DFT results

half-Heusler FeNbSb, V_Sb defect; r2SCAN with HSE06 band edges; zero-phonon line for hole capture in charge state -1: 0.71 eV; relaxation energy for hole capture in charge state -1: 0.15 eV; avg. phonon energy (h⁺ capture at q = -1): 16 meV; lower bound on the Huang–Rhys factor S for hole capture in charge state -1: 9.3; classical barrier ΔEb for non-radiative hole capture in the -1 charge state: 0.51 eV; luminescence band maximum for radiative capture of a hole by the defect with charge -1: 0.55 eV
La6BiAs3P2 (C2/m); r2SCAN+rVV10; ΔHf: -1.71 eV/atom
AcHgK₂F₈ (P1̄, #2); r2SCAN meta-GGA; shortest Hg–F bond length: 2.06 angstrom; shortest Ac–F bond length: 2.43 angstrom; shortest K–F bond length: 2.60 angstrom
CrMo₄Ta₅ (P4/mmm, #123); r2SCAN meta-GGA; Ta 5d PDOS at EF (states/eV/Ta atom): 0.42; Mo 4d PDOS at EF (states/eV/Mo atom): 0.62; Cr 3d PDOS at EF (states/eV/Cr atom): 1.14
AgCuScY (F4̄3m, #216); rSCAN; density of states N(E) averaged over approximately EF ± 0.2 eV: 0.623 states/eV per atom; Fermi velocity averaged over the Fermi surface: 4.910 10⁵ m/s
Mg3NiAl3Si2 (P-62m); r2SCAN meta-GGA; Ni 3d PDOS at EF (states/eV/Ni atom): 0.073; Al 3p PDOS at EF (states/eV/Al atom): 0.16; Si 3p PDOS at EF (states/eV/Si atom): 0.37
In₃AgSr₃ (C2/m, #12); r2SCAN meta-GGA; bulk modulus B0: 33 GPa
InCeKSe₃ (P2₁/m, #11); r2SCAN+rVV10; total magnetic moment per atom: 0.12 Bohr magnetons per atom